First-principles data

compound, space group, theory, Sommerfeld coefficient [mJ/(mol K²)]
TaTiZr4N6, No. 38, PBEsol+DMFT, 9.94